Computed values

ScTaAlAs (space group Pmmn) by r²SCAN => conventional cell volume (8 atoms) 154.0 Å³
tetragonal magnesium zirconate (MgZrO3) (space group No. 99) by MACE-MPA-0+D3(BJ) (machine-learned potential) => conventional cell volume 73.11 Å³, number of formula units Z 1, volume per atom 14.62 Å³
tetragonal intermetallic ZrPd2 (space group No. 139) by N12 => conventional cell volume (6 atoms) 101.7 Å³, volume per atom 16.94 Å³
rhombohedral MgSi4C4O (space group No. 160) by r2SCAN+rVV10 => conventional cell volume (hexagonal axes, Z = 3) 306.6 Å³
cubic titanium cobalt boride (TiCo3B) (space group No. 221) by r²SCAN => conventional cell volume 52.60 Å³, number of formula units Z 1
TiRh2Zn (space group Fm-3m) by rev-vdW-DF2 => conventional cell volume 221.6 Å³, number of atoms in the cell 16
Mn5Os (space group Cmmm) by GGA-PBEsol (remark: doubtful) => conventional cell volume 135.8 Å³, number of formula units Z 2
rutile (titanium dioxide) by r2SCAN+D3(BJ) => conventional cell volume (Z = 2) 61.92 Å³